Formula & Symmetry & Case & Method & Remark & Result \\
\hline
bixbyite In2O3 & Ia-3, #206 & defect pair of Ga on the In site and an interstitial F atom & HSE & Ga_In–F_i can rearrange into a lower defect; F_i can rearrange into a lower defect & binding energy Eb for EF = Ev + Eg/2 (positive if bound) 0.16 eV; binding energy Eb for n-type limit, EF = Ec (positive if bound) 0.16 eV; binding energy Eb for neutral pair from neutral constituents (positive if bound) 0.37 eV \\
GaFeO4 & P2_1/c, #14 & on the lattice of RuGaO4 & rMS-RPBEl & - & maximum spin magnetic moment on a single atom 2.221 μ_B \\
PdRu5Ta6 & Immm, #71 & - & r²SCAN & - & ε′(633 nm) 5.9; imaginary permittivity ε″ at 633 nm 27 \\
Ga2Zn4Hf3 & C2/m, #12 & - & r²SCAN & - & optical absorption per unit volume of a small spherical particle in water between 400 and 700 nm 14 μm²/μm³; optical absorption per unit volume of a small spherical particle in water between 700 and 1350 nm 5.4 μm²/μm³ \\
PaScMg2S6 & R3, #146 & - & r²SCAN & - & E above hull 49 meV atom⁻¹; E_coh 4.95 eV/atom; mass density 3.90 g cm⁻³; formation enthalpy with spin-orbit coupling -1.801 eV/atom \\
Ca2GaAlO5 & Ima2 & - & r²SCAN & signs depend on the cell's orientation & r13 (ionic) 0.69 pm/V; r33 (ionic) -0.92 pm/V; r51 (ionic) 0.58 pm/V; r23 (ionic) 0.39 pm/V; r42 (ionic) 0.02 pm/V \\
P42/nmc Zn3P2(101) on R-3m KHoS2(0001) & - & - & r2SCAN+rVV10 & - & W_sep 0.505 J/m2; shortest film–substrate distance 2.26 Å; interfacial dipole energy 2.56 eV \\
YBi3Cr4O12 & Pm & - & r2SCAN+U & - & 11 component of the elastic stiffness tensor in Voigt notation 307 GPa; 12 component of the elastic stiffness tensor in Voigt notation 129 GPa; 13 component of the elastic stiffness tensor in Voigt notation 158 GPa; 22 component of the elastic stiffness tensor in Voigt notation 335 GPa; 23 component of the elastic stiffness tensor in Voigt notation 125 GPa; 33 component of the elastic stiffness tensor in Voigt notation 284 GPa \\
ilmenite-type ZnSnO3 & R-3 & +1.5% biaxial strain in the (0001) plane & SevenNet-l3i5 (machine-learned potential) & - & E_strained − E_unstrained 5.253 meV atom⁻¹; mean in-plane stress σ∥ (positive = tensile) 4.645 GPa \\
InCu2Mg6 & Immm, #71 & - & DFT-LDA & - & shear modulus of elasticity 25 GPa; Young modulus 66 GPa \\
AlInSc2N4 & P3m1, #156 & on the lattice of Sc2GaAlN4 & r²SCAN & - & lowest zone-center optical phonon frequency (negative if imaginary) 77.14 cm^-1 \\
La3ONS2 & C2/m, #12 & Mg on the La site, site 4i at 0.2 0 0.67, in the growth that favours it most & r2SCAN with HSE06 band edges & - & defect formation energy at mid-gap 2.15 eV \\